First-principles data

LiNbO$_{3}$ (No. 160) was studied in MACE-MPA-0 (machine-learned potential), where its unit cell volume (hexagonal axes) equals 195.8 Å³ and its number of formula units Z equals 3.

Within r2SCAN, TiNbNi$_{6}$ (No. 187) is found to have a unit cell volume of 93.84 Å³ and a number of formula units Z of 1.

Within EAM (force field), PdPt$_{2}$Ni (No. 47) is found to have a unit cell volume of 55.27 Å³, a number of atoms in the cell of 4 and a volume per atom of 13.82 Å³.

CoCuAl$_{2}$ (No. 67) was studied in r2SCAN, where its unit cell volume equals 194.2 Å³ and its number of formula units Z equals 4.

Ni$_{3}$Ag$_{3}$Sn$_{2}$ (No. 6) was studied in PBE, where its unit cell volume (Z = 1) equals 132.5 Å³.

PdPtS$_{2}$ (No. 47) was studied in PBEsol, where its unit cell volume (Z = 1) equals 73.40 Å³ and its volume per atom equals 18.35 Å³.

Pa$_{2}$NpO$_{6}$ (No. 164) was studied in r2SCAN+U, where its unit cell volume (9 atoms) equals 124.2 Å³ and its volume per atom equals 13.80 Å³.

Within HSE06, CsCl-type FeSi is found to have a unit cell volume of 19.92 Å³, a number of atoms in the cell of 2 and a volume per atom of 9.958 Å³.

Within r2SCAN, NiV$_{2}$S$_{4}$ (No. 12) is found to have a unit cell volume of 206.1 Å³ and a number of atoms in the cell of 14.

Rb3K3Hg3TeSe2 (Imm2) was studied in PET-OMAD-S+D3(BJ) (machine-learned potential), where its unit cell volume equals 737.4 Å³ and its number of atoms in the cell equals 24.

Within r2SCAN, CoRu$_{3}$GeSi$_{3}$ (No. 146) (remark: doubtful) is found to have a unit cell volume (hexagonal axes) of 309.7 Å³ and a number of atoms in the cell of 24.

Within PBEsol, Ce$_{2}$MnIr$_{4}$As$_{3}$ (No. 115) (remark: not the ground state) is found to have a unit cell volume (Z = 1) of 173.5 Å³.

NiAu$_{2}$In (No. 139) was studied in r2SCAN, where its unit cell volume (8 atoms) equals 131.5 Å³.

Within PBE, marcasite-type FeSe2 (Pnnm) (remark: doubtful) is found to have a unit cell volume (Z = 2) of 99.98 Å³.

Within SevenNet-0 (machine-learned potential), Sr$_{2}$TiRuO$_{6}$ (No. 225) is found to have a unit cell volume of 496.3 Å³, a number of atoms in the cell of 40 and a volume per atom of 12.41 Å³.

B19 TiPd (Pmma) was studied in r2SCAN, where its unit cell volume equals 62.12 Å³, its number of formula units Z equals 2 and its volume per atom equals 15.53 Å³.

CdHg$_{2}$SeTe$_{2}$ (No. 5) was studied in HSE06, where its unit cell volume (12 atoms) equals 392.1 Å³.

Within r2SCAN+rVV10, K$_{4}$AuHI$_{2}$ (No. 10) is found to have a unit cell volume (8 atoms) of 292.8 Å³ and a volume per atom of 36.60 Å³.

BaAlSiH (No. 156) was studied in LDA, where its unit cell volume (Z = 1) equals 80.12 Å³.

Within PBEsol+U+D3(BJ), YGeBi (No. 63) is found to have a unit cell volume (Z = 4) of 283.4 Å³.

Al$_{2}$NP (No. 156) was studied in PBEsol, where its unit cell volume equals 59.75 Å³, its number of formula units Z equals 1 and its volume per atom equals 14.94 Å³.

Sr2YCoO5 (Pnma) was studied in r2SCAN+U, where its unit cell volume equals 550.8 Å³, its number of atoms in the cell equals 36 and its volume per atom equals 15.30 Å³.

Ti$_{3}$N$_{4}$ (No. 62) was studied in r2SCAN, where its unit cell volume equals 279.2 Å³ and its number of formula units Z equals 4.

ordered Sn$_{0.6}$Si$_{0.4}$ (No. 160) was studied in r2SCAN, where its unit cell volume (hexagonal axes) equals 862.1 Å³ and its number of atoms in the cell equals 30.